Calculated properties

In2MgH8 in #164 / LDA / unit-cell volume (11 atoms) 147.6 Å³
Rb3SmHo2Te6 in C2/m / r2SCAN+rVV10 / unit-cell volume 884.2 Å³ / number of formula units Z 2
TaAlO4 in #109 / PBE / unit-cell volume (Z = 4) 254.7 Å³
Al3NiPtCo in #99 / SevenNet-l3i5 (machine-learned potential) / unit-cell volume 77.14 Å³ / number of formula units Z 1
Sr2CoMnO6 in Fm-3m / r2SCAN+U / unit-cell volume 454.8 Å³ / number of formula units Z 4 / volume per atom 11.37 Å³
NbTaO5 in #107 / SevenNet-l3i5 (machine-learned potential) / unit-cell volume 272.7 Å³ / number of formula units Z 2
Al3FeSr2O8 in #4 / r2SCAN / unit-cell volume (Z = 2) 392.8 Å³ / volume per atom 14.03 Å³
W5TaTi2 in #12 / EAM (force field) / unit-cell volume (16 atoms) 263.9 Å³
MgLi2BrCl3 in #38 / r2SCAN / unit-cell volume 287.0 Å³ / number of formula units Z 2
Ga3YN4 in #6 / GFN1-xTB (tight binding) (remark: doubtful: it relaxed to a cell whose proportions differ from the given one's by over 8%) / unit-cell volume (8 atoms) 96.57 Å³
InB2P3 in #156 / SevenNet-0 (machine-learned potential) / unit-cell volume 94.02 Å³ / number of formula units Z 1 / volume per atom 15.67 Å³
Pt2RhRu5 in #156 / PET-OMAD-S (machine-learned potential) / unit-cell volume (8 atoms) 110.1 Å³
CuRaH2 in #140 / r2SCAN / unit-cell volume 275.8 Å³ / number of formula units Z 4 / volume per atom 17.24 Å³
GeSi2O6 in #5 / rigid-ion Morse (force field) / unit-cell volume (18 atoms) 247.3 Å³ / volume per atom 13.74 Å³
TaPtS2Se2 in P2/m / r2SCAN+D3(BJ) / unit-cell volume (6 atoms) 126.4 Å³ / volume per atom 21.07 Å³
In4CaNa15O9F11 in #6 / r2SCAN / unit-cell volume (Z = 1) 492.8 Å³
Al4PAs3 in #38 / PBEsol+D3(BJ) / unit-cell volume 347.4 Å³ / number of formula units Z 2
L10 FePt in P4/mmm / PBEsol / unit-cell volume 26.84 Å³ / number of atoms in the cell 2
Ag4ZnIn2 in C2/m / SG4 / unit-cell volume 260.9 Å³ / number of formula units Z 2
Cd3SSe2 in Cc / PBE / unit-cell volume 685.1 Å³ / number of atoms in the cell 24
LaRu2Ge2 in I4/mmm / PBEsol / unit-cell volume 183.2 Å³ / number of atoms in the cell 10 / volume per atom 18.32 Å³
In2AuAlSb2P2 in P1 / PET-OMat-S (machine-learned potential) / unit-cell volume (8 atoms) 216.0 Å³
HoPd2Tl in Fm-3m / r2SCAN / unit-cell volume (16 atoms) 310.2 Å³
rock-salt LaSe / SevenNet-l3i5 (machine-learned potential) / unit-cell volume (8 atoms) 227.5 Å³